Simulation summary

Ba2CaAg2S4 (C2/m)
functional: r²SCAN+rVV10
compression modulus: 57 GPa